Calculations on Hf2ZrNi4Si4 (space group Immm) with DFT (r2SCAN) yield a mass per unit volume of 8.62 g/cm^3, an energy relative to competing phases of -16 meV atom⁻¹, an E_coh per atom of 5.97 eV/atom and a density of states at the Fermi level of 0.17 per eV per atom.
With r²SCAN+U, we obtain for CrMoO3 (chromium molybdenum oxide) (space group R-3, no. 148) a mass per unit volume of 6.02 g/cm^3 and an energy relative to competing phases of 2 meV atom⁻¹.
Calculations on LiAg2VO4 (lithium silver vanadium oxide) (space group P-1, no. 2) with DFT (r2SCAN) yield a mass per unit volume of 5.20 g/cm^3, an energy relative to competing phases of 18 meV atom⁻¹ and an E_coh per atom of 4.60 eV/atom.
Calculations on Ba4LaBi3O12 (space group Im-3m) with DFT (r2SCAN) yield a mass per unit volume of 7.33 g/cm^3.
With r²SCAN+rVV10, we obtain for RbNa2Th2Mg4P4N2F (space group I4/mmm, no. 139) a mass per unit volume of 4.44 g/cm^3 and an E_coh per atom of 4.38 eV/atom.
Calculations on PtS (space group F-43m) with DFT (r2SCAN) yield a mass per unit volume of 9.726 g/cm^3, a mean nearest-neighbor separation of 2.327 Å, a unit cell dimension a of 5.373 Å and a shortest distance between platinum and a neighbouring atom of 2.327 Å. Experiment gives PtS (cooperite, tetragonal, P42/mmc) a density of 10.04 g/cm³.
Calculations on Li19Cu2Zn3Si8 (lithium copper zinc silicide) (space group P-4, no. 81) with DFT-PBEsol yield a mass per unit volume of 2.67 g/cm^3, an energy relative to competing phases of 16 meV atom⁻¹ and a density of states at the Fermi level of 0.23 per eV per atom.
Calculations on inverse perovskite Ca3TlN with DFT (r2SCAN) yield a mass per unit volume of 4.73 g/cm^3, an energy relative to competing phases of 27 meV atom⁻¹, an E_coh per atom of 3.39 eV/atom and a density of states at the Fermi level of 0.55 per eV per atom.